r2SCAN+rVV10 with HSE06 band edges run on monolayer Mo₀.₇₅W₀.₂₅S₂ stacked on monolayer ZrS₂ (remark: this method failed a lab check: barrier for holes) finished: valence-band offset (ZrS₂ minus Mo₀.₇₅W₀.₂₅S₂) = -0.785 eV
r2SCAN+rVV10 with HSE06 band edges run on WSe2 on SbI3 (remark: this method failed a lab check: barrier for holes) finished: valence-band offset (SbI₃ minus WSe₂) = -1.204 eV
r2SCAN+rVV10 with HSE06 band edges run on monolayer Sb₂Te₂Se stacked on monolayer GaSe (remark: this method failed a lab check: barrier for holes) finished: valence-band offset (GaSe minus Sb₂Te₂Se) = -1.16 eV
r2SCAN+rVV10 with HSE06 band edges run on GaS on Sb2Te3 (remark: this method failed a lab check: barrier for holes) finished: valence-band offset (Sb₂Te₃ minus GaS) = 1.62 eV
r2SCAN+rVV10 with HSE06 band edges run on GaS on GeSe (remark: this method failed a lab check: barrier for holes) finished: valence-band offset (GeSe minus GaS) = 1.822 eV
r2SCAN+rVV10 with HSE06 band edges run on monolayer WSi₂N₄ stacked on monolayer Mo₀.₅W₀.₅Se₂ (remark: this method failed a lab check: barrier for holes) finished: valence-band offset (Mo₀.₅W₀.₅Se₂ minus WSi₂N₄) = 0.285 eV